First-principles data

Task: estimate the PBE result for Ti2RuAl (P4/mmm, tetragonal).
Answer: unit-cell volume 61.82 Å³, number of atoms in the cell 4 and volume per atom 15.46 Å³

Q: What does HSE06 give for LuZrNS2 (P4/nmm)?
A: The unit cell volume (10 atoms) is 190.6 Å³.